{"formula": "LaGaF6", "sg": "Fm-3m", "case": "holes", "xc": "HSE06 with spin–orbit coupling", "remark": "The holes are so heavy that they may hop rather than move in bands, which the calculation assumes", "maximum PF/τ at 300 K [×10¹⁰ W/(m K² s)]": 19, "maximum PF/τ at 600 K [×10¹⁰ W/(m K² s)]": 22, "maximum PF/τ at 900 K [×10¹⁰ W/(m K² s)]": 24}
{"formula": "RhV3S6", "sg": "P-1", "xc": "r2SCAN", "bulk modulus B [GPa]": 81}
{"formula": "calcium yttrium selenide (Ca2Y3Se6)", "sg": "C2/m, no. 12", "xc": "r2SCAN+rVV10", "visible light transmittance of a 10 nm film [%]": 91, "spectral extent of optical hyperbolicity [eV]": 0.02, "average interband ε₂ between 800 and 2500 nm": 0.05}
{"formula": "scandium chromium tantalum oxide (ScCrTaO6)", "sg": "P42nm, no. 102", "xc": "r2SCAN+U", "calculated direct gap Eg^dir [eV]": 0.50, "calculated band gap including spin-orbit coupling [eV]": 0.48}
{"formula": "zinc copper sulfide (Zn3CuS4)", "sg": "P-43m, no. 215", "case": "+1% [111] uniaxial strain", "xc": "PBEsol", "DOS near EF (about ±0.2 eV) [states/eV per atom]": 0.570, "strain energy [meV per atom]": 0.535, "σ (uniaxial, tension positive) [GPa]": 0.962}
{"formula": "K8(H6TeO6)(P8O24)·2H2O", "sg": "P-1, no. 2", "xc": "r2SCAN", "elastic constant C45 [GPa]": 0.7, "elastic constant C46 [GPa]": -0.2, "elastic constant C56 [GPa]": -0.8}
{"formula": "ordered AlP0.5As0.5", "sg": "P21/m, no. 11", "xc": "PET-OMAD-S (machine-learned potential)", "remark": "without LO-TO splitting", "ω_max(Γ) [cm⁻¹]": 409}
{"formula": "intermetallic Fe3Sn", "sg": "I4/mmm, no. 139", "xc": "r2SCAN", "DOS at the Fermi level (SOC included) [per eV per atom]": 0.59}
{"formula": "TaIr3(100)/TiSi2(111) (Fddd) junction, lattice match 3", "xc": "r2SCAN+rVV10", "work of separation (WoS) [J m⁻²]": 5.03, "closest atomic contact across the interface [Å]": 2.23, "work function difference (TaIr3 minus TiSi2) [eV]": 0.426}
{"formula": "intermetallic Zn3Ga", "sg": "R-3m, no. 166", "xc": "r2SCAN", "resistivity–mean free path product in the basal plane [10⁻¹⁶ Ω m²]": 6.221, "c-axis resistivity–mean free path product [10⁻¹⁶ Ω m²]": 9.594}
{"formula": "strontium thulium tantalum carbide (SrTm7Ta8C16)", "sg": "P-1, no. 2", "xc": "r2SCAN", "remark": "4f moments left out", "net magnetization [μB per atom]": 0.00}
{"formula": "Sm9Ga4", "sg": "I4/m", "xc": "r2SCAN", "unscreened Drude plasma frequency ħω_p [eV]": 1.87, "lowest unscreened intraband plasma energy over electric-field directions [eV]": 1.51, "energy of the lowest-lying plasmon [eV]": 13.00, "plasmonic quality factor −ε1/ε2 at 633 nm": 0.03, "solar-weighted absorptance of an optically thick sample [%]": 44, "visible light transmittance of a 10 nm film [%]": 23}